- orthorhombic (C2H8N)2(Br2)Br2 (Pbam, no. 55): r2SCAN+D4 cell volume V 680.7 Å³, number of atoms in the cell 52, volume per atom 13.09 Å³
- monoclinic Cu4PbGeS4Se2 (Cm, no. 8): LDA volume of the unit cell (24 atoms) 468.4 Å³, volume per atom 19.52 Å³
- hexagonal TiPo (P63/mmc, no. 194): r2SCAN+SOC conventional cell volume 95.28 Å³, number of atoms in the cell 4
- hexagonal Be4WO7 (P63mc, no. 186): PBEsol cell volume (Z = 2) 218.9 Å³
- tetragonal HfSi5N8 (I-4, no. 82): LDA conventional cell volume 289.0 Å³, number of atoms in the cell 28, volume per atom 10.32 Å³
- rhombohedral La2GaSe (R-3m, no. 166): MACE-MPA-0 (machine-learned potential) unit-cell volume (hexagonal axes) 358.9 Å³, number of formula units Z 3
- tetragonal PrNdO2Cl2 (P4mm, no. 99): r2SCAN unit cell volume (6 atoms) 113.2 Å³
- cubic Fe2CoNi (Fm-3m, no. 225): r2SCAN unit cell volume (Z = 4) 183.2 Å³
- orthorhombic arsenic dioxide (Pnma, no. 62): SevenNet-0+D3(BJ) (machine-learned potential) unit cell volume (24 atoms) 332.4 Å³, volume per atom 13.85 Å³
- tetragonal Hf8FeCoZn2 (I4/mmm, no. 139): PBEsol conventional cell volume 432.2 Å³, number of formula units Z 2, volume per atom 18.01 Å³
- hexagonal yttrium triiodide (P63/mcm, no. 193): r2SCAN+rVV10 cell volume 349.0 Å³, number of formula units Z 2, volume per atom 43.62 Å³
- hexagonal Hf3Mo2WN6 (P-62m, no. 189): r2SCAN conventional cell volume (Z = 1) 129.2 Å³
- Cu2GeSe4 (I-42m): r2SCAN unit cell volume (Z = 2) 316.0 Å³
- monoclinic La3SiTe6 (P2/m, no. 10): r2SCAN conventional cell volume (Z = 2) 801.4 Å³, volume per atom 40.07 Å³
- cubic GeSiH2 (P213, no. 198): r2SCAN unit cell volume 252.6 Å³, number of formula units Z 4, volume per atom 15.79 Å³
- orthorhombic V6SeS11 (Pmn21, no. 31): r2SCAN+rVV10 unit cell volume (Z = 2) 642.6 Å³
- Na15Sn4ReO18F2 (P2): r2SCAN+rVV10 unit cell volume (Z = 1) 480.0 Å³
- orthorhombic KGaTe2 (Cccm, no. 66): PET-MAD-S 1.6 (machine-learned potential) volume of the unit cell (16 atoms) 580.4 Å³, volume per atom 36.28 Å³
- rhombohedral In3B2P2As3 (R3m, no. 160): r2SCAN conventional cell volume (hexagonal axes, 30 atoms) 639.8 Å³
- trigonal Ta4CN (P-3m1, no. 164): r2SCAN+SOC cell volume V (Z = 1) 81.31 Å³
- trigonal SrMg5Bi4 (P-3m1, no. 164): r2SCAN+rVV10 unit cell volume (10 atoms) 296.0 Å³, volume per atom 29.60 Å³
- orthorhombic RbAg2VS4 (Ama2, no. 40): r2SCAN+rVV10 unit-cell volume (32 atoms) 812.2 Å³, volume per atom 25.38 Å³
- Eu3S4 (I-43d): vdW-DF2 volume of the conventional unit cell (Z = 4) 690.2 Å³
- tetragonal AuPdSn (P4/nmm, no. 129): HSE06 unit cell volume 113.5 Å³, number of atoms in the cell 6, volume per atom 18.91 Å³